Simulation summary

| Crystal | Symmetry | System | Theory | Remark | Result |
|---|---|---|---|---|---|
| Ca2O6SbSc | P21/c, No. 14 | Li incorporated on the Ca sublattice, at the chemical potential limit most favorable to the defect | r²SCAN with HSE06 band edges | further charges may be stable | defect formation energy at the valence band maximum (q = +1) 2.13 eV; defect formation energy at the valence band maximum (q = 0) 1.95 eV; defect formation energy at the valence band maximum (q = -1) 3.09 eV |
| ordered Hf0.75Zr0.25O2 | P1, No. 1 | Hf on the Zr site, at the chemical potential limit most favorable to the defect | r²SCAN with HSE06 band edges | further charges may be stable; Its formation energy is below zero at every Fermi level, so either the crystal takes up this defect in bulk, or a competing phase that would limit it isn't listed | defect formation energy at the valence band maximum (q = 0) -0.17 eV |